DFT results

orthorhombic TiNaCsSe<sub>3</sub> (Cmcm) was studied in r²SCAN+rVV10, where its c-axis hole effective mass equals 0.46 m_e, its hole effective mass along the b axis equals 1.1 m_e and its hole eff. mass (a direction) equals 12 m_e.
Within DFT (r2SCAN), cubic FeLa<sub>3</sub>Ca (Pm-3m) is found to have an average net Bader charge per Ca atom of 0.65 e, an average net Bader charge per La atom of 0.34 e and an average net Bader charge per Fe atom of -1.65 e.
hexagonal GaAg<sub>2</sub>Ba (P6<sub>3</sub>/mmc) was studied in DFT (r2SCAN) (remark: metallic, and in good metals electrons carry most of the heat), where its Pugh's ratio B/G equals 2.50, its longitudinal sound velocity equals 3.21 km/s, its S-wave velocity V<sub>S</sub> equals 1.64 km/s, its mean sound speed equals 1.84 km/s, its Debye temperature (Θ<sub>D</sub>) equals 183 K and its minimum lattice thermal conductivity κ<sub>min</sub> equals 0.41 W m-1 K-1.
orthorhombic Sc<sub>4</sub>P<sub>3</sub>S (Cmmm) was studied in DFT (r2SCAN), where its E<sub>f</sub> equals -1.85 eV/atom.
Within DFT (r2SCAN), the (20-1) facet of monoclinic Co<sub>3</sub>Si<sub>4</sub> (C2/m) (Si termination above Si and Co) is found to have a work function φ of 4.73 eV.
Within r²SCAN with HSE06 band edges, Zr on the La site in monoclinic Zr<sub>2</sub>La<sub>2</sub>O<sub>7</sub> (C2/m) (remark: further charges may be stable) is found to have a free-to-bound emission linewidth at 300 K (hole capture in charge state 0) of 0.69 eV.
orthorhombic Cu<sub>3</sub>PS<sub>4</sub> (Pmn2<sub>1</sub>) was studied in DFT (r2SCAN), where its E<sub>hull</sub> equals 0.0 meV atom⁻¹, its cohesive energy E<sub>c</sub> equals 3.73 eV/atom and its ρ<sub>calc</sub> equals 4.24 g/cm³.
Within r²SCAN+rVV10, monoclinic Y<sub>5</sub>CTe<sub>5</sub> (C2/m) is found to have an Y-4d N(E<sub>F</sub>) per eV per Y atom of 0.50, a C-2p N(E<sub>F</sub>) per eV per C atom of 0.042, a Te-5s N(E<sub>F</sub>) per eV per Te atom of 0.002 and a Te-5p N(E<sub>F</sub>) per eV per Te atom of 0.043.